Calculated properties

Q: What does DFT (r2SCAN) give for FeNiCuGe2 [No. 51]?
A: The unit cell volume (Z = 2) is 131.2 Å³.

Task: estimate the DFT (r2SCAN) result for Li4Ba3As4 [Immm].
Answer: unit cell volume 535.7 Å³ and number of formula units Z 2

Task: estimate the hybrid DFT (HSE06) result for RbNaZnS2 [C2/c].
Answer: unit cell volume (Z = 4) 514.4 Å³

Q: What does TPSS give for Rb2Mg2PSb [P4mm]?
A: The unit cell volume is 186.7 Å³ and the number of formula units Z is 1.

Q: What does PET-OMat-S (machine-learned potential) give for ZrRhP [No. 62]?
A: The unit cell volume is 185.2 Å³ and the number of atoms in the cell is 12.

Q: What does r²SCAN+rVV10 give for Bi2MnSnS6 [No. 14]?
A: The unit cell volume is 917.2 Å³ and the number of formula units Z is 4.

Task: estimate the r²SCAN+rVV10 result for InCl4 [No. 12].
Answer: unit cell volume 617.8 Å³, number of formula units Z 4 and volume per atom 30.89 Å³

Q: What does DFT (LDA) give for Cd6ZnS7 [I-4m2]?
A: The unit cell volume is 650.1 Å³, the number of formula units Z is 2 and the volume per atom is 23.22 Å³.

Task: estimate the mBEEF result for RuO2 [P42/mnm].
Answer: unit cell volume 62.20 Å³ and number of formula units Z 2

Task: estimate the DFT-PBEsol result for NbW3 [No. 123].
Answer: unit cell volume (Z = 1) 64.16 Å³ and volume per atom 16.04 Å³

Q: What does DFT (r2SCAN) give for RbLiZnS2 [No. 22]?
A: The unit cell volume (20 atoms) is 431.4 Å³.

Q: What does PBE0 give for tetragonal perovskite BTO?
A: The unit cell volume is 64.45 Å³ and the number of atoms in the cell is 5.

Task: estimate the rVV10 result for Sb4Se4Br3Cl [No. 156].
Answer: unit cell volume (12 atoms) 361.5 Å³ and volume per atom 30.12 Å³

Q: What does r²SCAN+rVV10 give for CrSn3P4 [No. 12]?
A: The unit cell volume (16 atoms) is 353.8 Å³.

Task: estimate the HSEsol result for NaCuMgTe2 [P3m1].
Answer: unit cell volume 133.4 Å³ and number of atoms in the cell 5

Task: estimate the DFT (r2SCAN) result for iron dioxide [No. 61].
Answer: unit cell volume 107.8 Å³, number of formula units Z 4 and volume per atom 8.980 Å³